{"compound": "monoclinic BaAs3", "space_group": "C2/m", "method": "r2SCAN+rVV10", "elastic stiffness constant C11 [GPa]": 80.8, "elastic stiffness constant C12 [GPa]": 27.4, "elastic stiffness constant C13 [GPa]": 31.0, "elastic stiffness constant C22 [GPa]": 80.1, "elastic stiffness constant C23 [GPa]": 22.1, "elastic stiffness constant C33 [GPa]": 64.3}
{"compound": "monoclinic Sc6PTe5", "space_group": "C2/m", "method": "DFT (r2SCAN)", "elastic stiffness constant C11 [GPa]": 111, "elastic stiffness constant C12 [GPa]": 37.4, "elastic stiffness constant C13 [GPa]": 44.1, "elastic stiffness constant C22 [GPa]": 108, "elastic stiffness constant C23 [GPa]": 43.1, "elastic stiffness constant C33 [GPa]": 106}